Calculated properties

We ran DFT-PBEsol on hexagonal In3CuSc3Si2 (space group P-62m) and found that its volume is 18.7 Å³/atom. We ran DFT-r2SCAN on monoclinic NiCoZr2Si2 (space group C2/m) (+1.5% [100] uniaxial strain, lateral dimensions fixed) and found that its calculated band gap is 0.00 eV. We ran r2SCAN+rVV10 on monoclinic C10H8Cl4N2Re (space group Pc) and found that its mean Bader basin volume (N) is 12.0 Å³, its mean Bader basin volume (H) is 5.8 Å³, its mean Bader basin volume (Re) is 12.9 Å³, its mean Bader basin volume (C) is 10.7 Å³ and its mean Bader basin volume (Cl) is 31.4 Å³. We ran AMSET without the carriers' screening of phonons (r2SCAN's bands fitted to HSE06's, with spin-orbit coupling) on In4Te3 (space group Pnnm) and found that its share of polar phonons in the pure crystal's scattering of holes at 600 K is 93 %, its ratio of the best axis's peak power factor with holes at 600 K by AMSET to the worst axis's at that doping is 110.7, its peak power factor with holes at 600 K by AMSET along the best axis is 9.8 μW/(cm K²), its conductivity with 10¹⁹ holes per cm³ at 600 K by AMSET is 98 S/cm and its mobility with 10¹⁹ holes per cm³ at 600 K by AMSET is 61 cm²/(V s). When rhombohedral Ge4OF6 (space group R3) is calculated with r2SCAN+rVV10, the formation energy is -1.99 eV/atom. When monoclinic SnZnNa2O4 (space group P2/m) is calculated with DFT-r2SCAN, the volume is 11.4 Å³/atom. When orthorhombic SnPtY (space group Pnma) is calculated with DFT-r2SCAN, the volume is 21.8 Å³/atom. We ran DFT-r2SCAN on orthorhombic AlZnON (space group Pmc21) (remark: signs depend on the cell's orientation) and found that its electrons' part of the Pockels coefficient (r33) is 0.80 pm/V, its electrons' part of the Pockels coefficient (r42) is -0.29 pm/V, its electrons' part of the Pockels coefficient (r23) is -0.30 pm/V, its electrons' part of the Pockels coefficient (r13) is -0.01 pm/V and its electrons' part of the Pockels coefficient (r51) is -0.01 pm/V. We ran HSE06+BSE on Cs2LiInCl6 (space group P-3m1) (+1.5% uniaxial strain along [1-100]) and found that its binding energy of the lowest direct exciton is 1.381 eV, its energy of the lowest bright exciton is 4.139 eV and its refractive index at 589 nm with excitons is 1.808. When orthorhombic Al4PAs3 (space group Amm2) is calculated with HSEsol, the calculated smallest direct gap is 2.004 eV. We ran DFT-HSE06 on trigonal Zn2MgF6 (space group P-31m) and found that its calculated band gap is 7.07 eV. We ran DFT-r2SCAN on monoclinic Ba2Te2O5 (space group Pm) and found that its nearest neighbours (Te–O) is 1.87 Å and its nearest neighbours (Ba–O) is 2.74 Å. We ran DFT-r2SCAN on the 119Sn Mössbauer parameters of orthorhombic SnPtRuMg (space group Pmmm) and found that its isomer shift against CaSnO3 or SnO2 (Sn) is 1.28 mm/s, its quadrupole splitting (Sn) is 0.96 mm/s, its field gradient Vzz (Sn) is -11.4 ×10²¹ V/m² and its field gradient's asymmetry (Sn) is 0.31. When cubic CdNiNb (space group F-43m) is calculated with DFT-PBEsol, the resistivity times mean free path, ρλ (mean over directions) is 8.668 10⁻¹⁶ Ω m². When Y2Zn16Al (space group R3m) is calculated with DFT-r2SCAN, the mean interband ε2 from 800 to 2500 nm is 45. When rhombohedral InAg2LiCl6 (space group R3) is calculated with DFT-r2SCAN, the electrons per atom (filled shells, Ag 4d) is 9.9, the band centre from the valence band top (filled shells, Ag 4d) is -1.46 eV, the electrons per atom (filled shells, In 5s) is 0.8, the band centre from the valence band top (filled shells, In 5s) is -7.09 eV, the electrons per atom (filled shells, In 5p) is 1.4 and the electrons per atom (filled shells, Cl 3p) is 5.5. We ran MACE-MPA-0 (machine-learned potential) on tetragonal Cu4Rh2La (space group I4/mmm) and found that its lowest optical phonon at the zone centre (negative if imaginary) is 52.66 cm⁻¹. We ran DFT-r2SCAN on monoclinic Ir5RhTi6 (space group C2/m) and found that its density is 12.6 g/cm³. We ran DFT-r2SCAN on tetragonal Al3InCu2 (space group P-4m2) and found that its states at the Fermi level is 0.26 per eV per atom. We ran DFT-r2SCAN on monoclinic AgCu7 (space group C2/m) and found that its interband ε2 (0.5 eV) is 10, its interband ε2 (0.75 eV) is 2.6, its interband ε2 (1 eV) is 1.0, its interband ε2 (1.25 eV) is 0.52, its interband ε2 (1.5 eV) is 0.34 and its interband ε2 (2 eV) is 7.0. We ran EAM (force field) on tetragonal Pd4W (space group I4/m) and found that its shear modulus (Hill average) is 35.29 GPa, its Young's modulus (Hill average) is 98.57 GPa, its elastic constant C11 is 196.8 GPa, its elastic constant C12 is 135.3 GPa, its elastic constant C13 is 147.3 GPa and its elastic constant C33 is 177.4 GPa. When MoWIrNi (space group Fmmm) is calculated with optPBE-vdW, the volume is 14.4 Å³/atom. We ran the study of adsorption in HSE06+D4 (starting from r2SCAN's structures) on a (110) slab of FeSi-type RuGe and found that its adsorption energy of O by HSE06+D4 is -0.02 eV, its adsorption energy of S by HSE06+D4 is -2.46 eV and its adsorption energy of O less that of S by HSE06+D4 is 2.442 eV. We ran DFT-PBEsol on tetragonal Pt9FeMo2 (space group P4/mmm) (remark: doubtful) and found that its net magnetic moment is 0.16 μB/atom. When triclinic Os2W3MoTe8 (space group P1) is calculated with DFT-PBEsol, the energy of mixing from Mo2OsTe4 and W2OsTe4 in the P-1 structure is -1.158 meV/atom. When orthorhombic S2Br2 (disulfur dibromide) (space group Aea2) is calculated with r2SCAN+rVV10, the energy above hull is 0.0 meV/atom, the cohesive energy is 2.33 eV/atom and the density is 3.26 g/cm³. When hexagonal Rb3P (rubidium phosphide) (space group P63/mmc) is calculated with BLYP, the lowest optical phonon at the zone centre (negative if imaginary) is 37.01 cm⁻¹. When LiTl3Np2Te6 (space group C2/m) is calculated with r2SCAN+rVV10, the energy above hull is 49 meV/atom, the cohesive energy is 3.63 eV/atom, the density is 7.62 g/cm³ and the formation energy with spin-orbit coupling is -0.798 eV/atom. When orthorhombic In5ZnSc2 (space group Amm2) is calculated with DFT-r2SCAN, the elastic constant (C44) is 23.6 GPa, the elastic constant (C55) is 33.5 GPa and the elastic constant (C66) is 33.5 GPa. We ran DFT-r2SCAN on tetragonal RhNiLaSi2 (space group P4/nmm) and found that its quadrupole coupling size (Ni) is 4.35 MHz, its highest NQR line (Ni) is 2.17 MHz, its field gradient Vzz (Rh) is 1.36 ×10²¹ V/m² and its field gradient's asymmetry (Rh) is 0.00. When monoclinic RhY6Se3S2 (space group C2/m) is calculated with DFT-r2SCAN, the reflectance (450 nm) is 26 %, the reflectance (550 nm) is 28 %, the reflectance (633 nm) is 38 % and the reflectance (650 nm) is 39 %. When trigonal V2CoBaNa2O8 (space group P-3) is calculated with r2SCAN+U (remark: without LO-TO splitting), the highest zone-center phonon frequency is 905 cm-1.